{"formula": "SnSi2Ge3", "sg": "I-4m2", "xc": "PBEsol", "conventional cell volume (12 atoms) [Å³]": 281.3, "volume per atom [Å³]": 23.44}
{"formula": "tetragonal AgI", "sg": "P4/nmm", "xc": "HSE06+D3", "conventional cell volume [Å³]": 117.2, "number of formula units Z": 2, "volume per atom [Å³]": 29.29}
{"formula": "Hf1 O6 Si1 Zn2", "sg": "P2₁/c", "xc": "PBEsol", "conventional cell volume (Z = 2) [Å³]": 193.6}
{"formula": "F4 Mn1", "sg": "I4₁md", "xc": "r2SCANh", "conventional cell volume (20 atoms) [Å³]": 225.8, "volume per atom [Å³]": 11.29}
{"formula": "lisiguangite (BiCuPtS₃)", "xc": "r2SCAN", "conventional cell volume (Z = 4) [Å³]": 485.3}
{"formula": "C1 Si3", "sg": "P6̄m2", "xc": "LDA", "conventional cell volume (Z = 2) [Å³]": 114.1}
{"formula": "Al3 Ni1", "sg": "P6̄m2", "xc": "LDA", "conventional cell volume [Å³]": 55.52, "number of formula units Z": 1}
{"formula": "Pd4 Si3 Sr2 Zn1", "sg": "P4̄m2", "xc": "r2SCAN", "conventional cell volume (Z = 1) [Å³]": 187.4}
{"formula": "La2 O5 Zr1", "sg": "Pnma", "xc": "r2SCAN", "conventional cell volume (32 atoms) [Å³]": 501.4}
{"formula": "AuInAg", "sg": "R-3m", "xc": "r2SCAN", "conventional cell volume (hexagonal axes, Z = 6) [Å³]": 398.1, "volume per atom [Å³]": 22.12}
{"formula": "CsRbAgInBr6", "sg": "F-43m", "xc": "PBEsol", "conventional cell volume (Z = 4) [Å³]": 1290, "volume per atom [Å³]": 32.24}
{"formula": "Al1 La2 O6 Sc1", "sg": "P2₁/c", "xc": "r2SCAN", "conventional cell volume (20 atoms) [Å³]": 241.8}
{"formula": "Hf1 Mn4 Zn1", "sg": "F4̄3m", "xc": "PBEsol", "conventional cell volume (Z = 4) [Å³]": 301.0, "volume per atom [Å³]": 12.54}
{"formula": "As1 Li1 Mn1 O4", "sg": "I4̄", "xc": "PBE", "conventional cell volume [Å³]": 197.1, "number of atoms in the cell": 14}
{"formula": "antiperovskite Mn₃InC", "xc": "WC", "remark": "doubtful", "conventional cell volume [Å³]": 58.13, "number of formula units Z": 1}
{"formula": "BeSiF6", "sg": "Imm2", "xc": "r2SCAN0", "conventional cell volume (Z = 2) [Å³]": 177.8}
{"formula": "Li2TlAl", "sg": "Fm-3m", "xc": "r2SCAN+rVV10", "conventional cell volume (Z = 4) [Å³]": 282.2}
{"formula": "Cl3 F1 N4 Th4", "sg": "Cm", "xc": "PBEsol", "conventional cell volume [Å³]": 530.6, "number of formula units Z": 2}
{"formula": "Ge2 Sb2 Te5", "sg": "Cm", "xc": "PET-OMat-S (machine-learned potential)", "conventional cell volume (18 atoms) [Å³]": 581.1}
{"formula": "C1 Si1", "sg": "Imm2", "xc": "BEEF-vdW", "conventional cell volume (Z = 6) [Å³]": 131.8}
{"formula": "Be1 Cu2 Se4 Si1", "sg": "I4̄2m", "xc": "r2SCAN", "conventional cell volume [Å³]": 315.4, "number of atoms in the cell": 16}
{"formula": "Al1 Mo5 W4", "sg": "P4/mmm", "xc": "rMS-RPBEl", "conventional cell volume (10 atoms) [Å³]": 156.2}
{"formula": "Hf1 Se10 Zr1", "sg": "Amm2", "xc": "rVV10", "conventional cell volume (24 atoms) [Å³]": 647.7}
{"formula": "Rh2MoO6", "sg": "P2", "xc": "r2SCAN", "conventional cell volume [Å³]": 188.6, "number of atoms in the cell": 18}